1. TlScTe₂ (space group R3m, #160): GGA-PBEsol lowest optical phonon frequency at Γ (imaginary shown as negative) 49.06 cm^-1
2. Sr₆YAl(BO₃)₆ (space group R-3, #148), magnesium incorporated on the aluminum sublattice (MgAl): r²SCAN with HSE06 band edges (remark: further charges may be stable) zero-phonon transition energy for electron capture by the q = 0 defect 5.39 eV, structural relaxation energy after a defect of charge 0 captures an electron 1.31 eV, avg. phonon energy (e⁻ capture at q = 0) 80 meV, lower limit of the Huang-Rhys parameter for electron capture at q = 0 16.4, classical barrier for electron capture by multiphonon emission at a center of charge 0 3.19 eV, peak emission energy E_em for electron capture at charge 0 (if radiative) 4.09 eV
3. C₂H₈Cl₂N₄S₂Zn (space group P-1, #2): rVV10 formation energy per atom -0.44 eV atom⁻¹
4. BiScSe₃ (space group R3m, #160): r²SCAN and r²SCAN+rVV10 ordinary index of refraction n_o (E ⊥ c) 3.418, n_c 2.854
5. monoclinic ZrO₂ (space group P2₁/c, #14), hydrogen–nitrogen complex (Hᵢ–N_O): HSE metastable (+1/0) thermodynamic transition level above the valence band edge 1.24 eV, metastable (+1/0) thermodynamic transition level below the conduction band edge 3.97 eV, metastable (-1/-2) thermodynamic transition level above the valence band edge 3.68 eV, metastable (-1/-2) thermodynamic transition level below the conduction band edge 1.52 eV
6. Ag₄AuBi (space group Pmma, #51): r²SCAN optical dielectric constant (real part, 633 nm) -15, Im(ε) at 633 nm 21
7. Sr2IrGe (space group Amm2): r²SCAN Bader volume averaged over Sr sites 21.6 Å3, Bader volume averaged over Ir sites 38.1 Å3, Bader volume averaged over Ge sites 31.1 Å3
8. wurtzite-derived BeSiN₂, calculated at 300 K: r²SCAN frequency at 50% cumulative lattice thermal conductivity 194 cm^-1, frequency at 90% cumulative lattice thermal conductivity 443 cm^-1
9. La2Ag4Zn5 (space group Fmmm): r²SCAN electric field gradient V_zz at La 8.64 ×10²¹ V/m², EFG asymmetry (La) 0.05, magnitude of the La quadrupole coupling constant 43.1 MHz, highest ν_NQR(La) 9.22 MHz, electric field gradient V_zz at Ag -6.55 ×10²¹ V/m², EFG asymmetry (Ag) 0.23
10. Cs₂KYBr₆ (space group Fm-3m, #225), +2.4% (001) biaxial strain: PET-OMAD-S+D3(BJ) (machine-learned potential) cell volume per atom 39.0 Å3/atom
11. Ta5Se2 (space group I4/mmm), (001) surface: RPBE DFT-RPBE adsorption energy E_ads of H 0.48 eV, DFT-RPBE adsorption energy E_ads of N 0.65 eV, DFT-RPBE ΔΔE_ads(H − N) -0.17 eV
12. LiAlS₂ (space group I-42d, #122): G0W0+BSE 589 nm refractive index with excitonic contributions included 2.115